Within r²SCAN, NiYGe (P4/nmm, no. 129) is found to have a unit cell volume of 110.3 Å³ and a number of formula units Z of 2.
Within MACE-MPA-0+D3(BJ) (machine-learned potential), TaSrNO2 (I4cm, no. 108) is found to have a unit cell volume (Z = 4) of 265.2 Å³ and a volume per atom of 13.26 Å³.